Simulation summary

We ran DFT-PBEsol on MnCr2Te4 in P-1, #2 and found that its mean density of states in a window of roughly ±0.4 eV centred on EF is 0.541 states/eV per atom, its Hill shear modulus is 26.95 GPa, its Hill-averaged Young's modulus is 68.12 GPa, its maximum zone-centre vibrational frequency of the computational cell is 226.7 cm⁻¹, its highest spin magnetic moment among all atomic sites is 3.764 μ_B and its isotropic Poisson ratio (VRH) is 0.264.
We ran DFT-r2SCAN on BaRu2P2 in Fmmm, #69 and found that its mean density of states in a window of roughly ±0.4 eV centred on EF is 0.324 states/eV per atom.
When PdPt5Ge3 in Amm2 is calculated with DFT-r2SCAN, the mean density of states in a window of roughly ±0.4 eV centred on EF is 0.223 states/eV per atom, the Hill shear modulus is 39.84 GPa, the Hill-averaged Young's modulus is 111.9 GPa, the isotropic Poisson ratio (VRH) is 0.404, the polycrystalline longitudinal sound velocity is 3.988 km/s and the transverse sound velocity vt of the polycrystalline aggregate is 1.601 km/s.
When C24H12Cl4N4O2S8 in P-1, #2 (pressure: 0.5 GPa) is calculated with mBEEF, the mean density of states in a window of roughly ±0.4 eV centred on EF is 0.079 states/eV per atom.
We ran DFT (LDA) on HfTe2 (hafnium(IV) telluride) in P-3m1, #164 and found that its mean density of states in a window of roughly ±0.4 eV centred on EF is 0.323 states/eV per atom.
When Lu3Ni2O6 in I4/mmm, #139 is calculated with DFT-PBEsol, the mean density of states in a window of roughly ±0.4 eV centred on EF is 0.281 states/eV per atom, the elastic stiffness constant C11 is 375.6 GPa, the elastic stiffness constant C12 is 176.9 GPa, the elastic stiffness constant C13 is 66.05 GPa, the elastic stiffness constant C33 is 282.1 GPa and the elastic stiffness constant C44 is -7.23 GPa.
We ran DFT-HSE06 on TaNb2Mo5C8 in Pm, #6 and found that its mean density of states in a window of roughly ±0.4 eV centred on EF is 0.383 states/eV per atom.
We ran r2SCAN+SOC on a Ta-for-Sc substitution (Ta_Sc) (8-fold site) in Sc4Pt3Ag in R-3m, #166 (1-in-16 replacement) and found that its mean density of states in a window of roughly ±0.4 eV centred on EF is 0.627 states/eV per atom.
We ran optB86b-vdW on Hf2ZrTaW4Si4 in Amm2, #38 and found that its mean density of states in a window of roughly ±0.4 eV centred on EF is 0.664 states/eV per atom.
When a Si-for-Te substitution (Si_Te) (next to 2 Cu and 2 Ge) in Cu2GeTe3 (copper germanium telluride) in Cm, #8 (1-in-15 replacement) is calculated with DFT (LDA), the mean density of states in a window of roughly ±0.4 eV centred on EF is 0.300 states/eV per atom.
We ran rev-vdW-DF2 on Ru substituting for V in VCo3 in Pm-3m (1 in 8) and found that its mean density of states in a window of roughly ±0.4 eV centred on EF is 1.089 states/eV per atom.
When Ti4TaNbMo6 in Cm, #8 is calculated with SOGGA, the mean density of states in a window of roughly ±0.4 eV centred on EF is 0.920 states/eV per atom and the ΔH_mix relative to Ti2NbMo3 (Amm2) and Ti2TaMo3 (Amm2) is 0.254 meV atom⁻¹.